Simulation summary

1. RhSn4 (I41/acd), (110) surface, 4.4 Å film: r2SCAN+D3(BJ)-ATM surface energy per unit area 0.8 J/m2
2. barium indium oxide (BaInO3) (No. 221), (100) facet: r²SCAN surface energy per unit area 0.9 J/m2
3. Co4Ga3Ge (Im-3m), (110) surface: r²SCAN surface energy per unit area 1.4 J/m2
4. potassium copper arsenide (K2CuAs) (No. 63), (100) facet: r2SCAN+rVV10 surface energy per unit area 0.4 J/m2
5. La6RhSn2 (P-62m), (10-10) surface, 14.7 Å film: HSE (remark: doubtful: it includes the strain energy of another functional's geometry) surface energy per unit area 0.8 J/m2
6. strontium calcium oxide (Sr4CaO5) (No. 87), (310) facet: r2SCAN+rVV10 surface energy per unit area 0.8 J/m2
7. titanium nitride (Ti8N5) (No. 115), (201) facet: r²SCAN surface energy per unit area 2.2 J/m2
8. yttrium scandium indium nitride (YScIn2N4) (No. 99), (110) facet, 7.0 Å slab: HSE surface energy per unit area 0.9 J/m2
9. MgFeCo (Imma), (112) surface: r²SCAN surface energy per unit area 1.8 J/m2
10. Sc3Co2Si4 (C2/m), (010) surface, 5.8 Å film: HSE (remark: doubtful: it includes the strain energy of another functional's geometry) surface energy per unit area 2.0 J/m2
11. neodymium nickel germanide (NdNi6Ge4) (No. 187), (10-11) facet, non-spin-polarized: LDA surface energy per unit area 1.7 J/m2
12. CaSnO3 (Pnma), (101) surface: r²SCAN surface energy per unit area 1.4 J/m2
13. Zr2CS MAX phase(10-10): r²SCAN surface energy per unit area 1.8 J/m2
14. Sb3O7F(010) (No. 65), Sb termination above O: r²SCAN surface energy per unit area 1.1 J/m2
15. NaScSi2O6 (C2/c), (110) surface: r²SCAN surface energy per unit area 1.0 J/m2
16. A15 Nb3Ir(321): r²SCAN surface energy per unit area 2.9 J/m2
17. Y2SbSe(102) (No. 59): r²SCAN surface energy per unit area 0.5 J/m2
18. BaSrPBr(11-20) (No. 160), 9.0 Å slab: HSE surface energy per unit area 0.6 J/m2
19. hafnium vanadium oxide (Hf4VO8) (No. 12), (20-1) facet: r2SCAN+U+rVV10 surface energy per unit area 0.7 J/m2
20. copper mercury telluride (CuHg2Te3) (No. 44), (010) facet: r²SCAN surface energy per unit area 0.2 J/m2
21. Pt-In compound PtIn5 (No. 140), (100) facet, 10.5 Å slab: r²SCAN surface energy per unit area 0.6 J/m2
22. mazorite (Ba3(PO4)2), (0001) facet: r²SCAN surface energy per unit area 0.4 J/m2
23. beta-cristobalite-type GeO2(110) (No. 122), 7.2 Å slab: r²SCAN surface energy per unit area 1.6 J/m2
24. CsTi3Bi3 (Immm), (031) surface: r²SCAN surface energy per unit area 0.4 J/m2